DFT results

In4AsP3 (P-43m), p-type carriers | PBEsol on HSE06 bands + SOC | drift mobility at 300 K: 250 cm²/(V s) | weighted mobility at 300 K: 170 cm²/(V s) | diffusion coefficient at 300 K: 6.5 cm²/s | momentum relaxation time at 300 K: 73 fs | acoustic branches share of resistance to nearest 5 percent: 20 | conductivity mass at 300 K: 0.51 m_e
Si2ON2 (disilicon dinitride oxide) (Cmc21), p-type carriers | PBEsol on HSE06 bands | drift mobility at 300 K: 11 cm²/(V s) | weighted mobility at 300 K: 47 cm²/(V s) | diffusion coefficient at 300 K: 0.28 cm²/s | momentum relaxation time at 300 K: 16 fs | acoustic branches share of resistance to nearest 5 percent: 35 | conductivity mass at 300 K: 2.7 m_e
AlGa7As8 (F-43m), conduction-band electrons | PBEsol on HSE06 bands | drift mobility at 300 K: 8700 cm²/(V s) | weighted mobility at 300 K: 170 cm²/(V s) | diffusion coefficient at 300 K: 220 cm²/s | momentum relaxation time at 300 K: 390 fs | acoustic branches share of resistance to nearest 5 percent: 10 | conductivity mass at 300 K: 0.079 m_e